Simulation summary

B3PAsSb [P3m1, No. 156] | DFT (PBEsol) | unit cell volume 85.55 Å³ | number of formula units Z 1
Mo6RuAs [Pm-3, No. 200] | DFT (r2SCAN) | unit cell volume 121.1 Å³ | number of atoms in the cell 8 | volume per atom 15.14 Å³